DFT results

Q: What does r2SCAN+rVV10 give for ScRhGe [No. 189]?
A: The energy of formation is -1.07 eV/atom.

Q: What does DFT (r2SCAN) give for MgV2Ru3 [No. 123]?
A: The energy of formation is -0.36 eV/atom.

Q: What does r2SCAN+rVV10 give for SmHgW2O8 [No. 2]?
A: The energy of formation is -2.46 eV/atom.

Task: estimate the DFT (r2SCAN) result for MgPd3 [No. 59].
Answer: energy of formation -0.46 eV/atom